{"formula": "Mo2CP", "sg": "P63/mmc", "xc": "MACE-MPA-0 (machine-learned potential)", "elastic constant C44 [GPa]": 172.5, "Poisson's ratio (Hill average)": 0.280, "longitudinal speed of sound in a polycrystal [km/s]": 7.707, "transverse speed of sound in a polycrystal [km/s]": 4.262, "elastic Debye temperature [K]": 616.1}
{"formula": "MoIrCo3Ni3", "sg": "P-4m2, #115", "xc": "MACE-MPA-0 (machine-learned potential)", "elastic constant C44 [GPa]": 141.7, "Poisson's ratio (Hill average)": 0.283, "longitudinal speed of sound in a polycrystal [km/s]": 5.687, "transverse speed of sound in a polycrystal [km/s]": 3.130, "elastic Debye temperature [K]": 456.1}
{"formula": "Na2YAgI6", "sg": "R3, #146", "xc": "r²SCAN", "elastic constant C44 [GPa]": 4.37, "Poisson's ratio (Hill average)": 0.321, "longitudinal speed of sound in a polycrystal [km/s]": 2.126, "transverse speed of sound in a polycrystal [km/s]": 1.091, "elastic Debye temperature [K]": 107.0}
{"formula": "Sc3Zn", "sg": "I4/mmm, #139", "xc": "HSE06", "remark": "doubtful: it relaxed to a cell whose proportions differ from the given one's by over 8%", "elastic constant C44 [GPa]": 41.53}
{"formula": "Ti4WC4N", "sg": "R-3m, #166", "xc": "SevenNet-0 (machine-learned potential)", "elastic constant C44 [GPa]": 133.9, "Poisson's ratio (Hill average)": 0.326, "longitudinal speed of sound in a polycrystal [km/s]": 7.909, "transverse speed of sound in a polycrystal [km/s]": 4.023, "elastic Debye temperature [K]": 619.8}
{"formula": "Ca5Mg", "sg": "P4/mmm, #123", "xc": "MEAM (force field)", "elastic constant C44 [GPa]": 11.87, "Poisson's ratio (Hill average)": 0.295, "longitudinal speed of sound in a polycrystal [km/s]": 4.636, "transverse speed of sound in a polycrystal [km/s]": 2.501, "elastic Debye temperature [K]": 244.9}
{"formula": "In2Al4AsSb5", "sg": "P3m1, #156", "xc": "PET-OMat-S (machine-learned potential)", "elastic constant C44 [GPa]": 21.40, "Poisson's ratio (Hill average)": 0.276, "Vickers hardness (empirical estimate) [GPa]": 3.579, "longitudinal speed of sound in a polycrystal [km/s]": 4.105, "transverse speed of sound in a polycrystal [km/s]": 2.282, "elastic Debye temperature [K]": 240.7}
{"formula": "CrB3", "sg": "R-3m, #166", "xc": "r²SCAN", "elastic constant C44 [GPa]": 232.8, "Poisson's ratio (Hill average)": 0.199, "longitudinal speed of sound in a polycrystal [km/s]": 11.02, "transverse speed of sound in a polycrystal [km/s]": 6.752, "elastic Debye temperature [K]": 1114}
{"formula": "Cs2NaTa3O9", "sg": "P-3m1, #164", "xc": "MACE-MPA-0 (machine-learned potential)", "elastic constant C44 [GPa]": 113.1, "Poisson's ratio (Hill average)": 0.241, "longitudinal speed of sound in a polycrystal [km/s]": 6.367, "transverse speed of sound in a polycrystal [km/s]": 3.717, "elastic Debye temperature [K]": 512.6}
{"formula": "BaAu3B2", "sg": "P6/mmm, #191", "xc": "PET-MAD-S 1.6 (machine-learned potential)", "elastic constant C44 [GPa]": 25.53, "Poisson's ratio (Hill average)": 0.375, "longitudinal speed of sound in a polycrystal [km/s]": 3.636, "transverse speed of sound in a polycrystal [km/s]": 1.628, "elastic Debye temperature [K]": 213.3}
{"formula": "SnInBiSe", "sg": "P3m1, #156", "xc": "PET-OMAD-S+D3(BJ) (machine-learned potential)", "elastic constant C44 [GPa]": 14.48, "Poisson's ratio (Hill average)": 0.351}
{"formula": "In4PSb3", "sg": "I-42m", "case": "on the lattice of In4AsSb3", "xc": "r²SCAN", "elastic constant C44 [GPa]": 31.47, "Poisson's ratio (Hill average)": 0.260, "longitudinal speed of sound in a polycrystal [km/s]": 3.760, "transverse speed of sound in a polycrystal [km/s]": 2.142, "elastic Debye temperature [K]": 220.0}